Calculated properties

| Compound | Symmetry | Method | Field gradient Vzz (Pb) [×10²¹ V/m²] | Field gradient's asymmetry (Pb) |
|---|---|---|---|---|
| Cs2TlPbBr6 | P2_1/c | r2SCAN+rVV10 | 1.72 | 0.59 |